Calculated properties

orthorhombic CaZrO3 by r2SCAN+U, scaled to measurement => Mn²⁺ emission energy (r2SCAN+U) 2.02 eV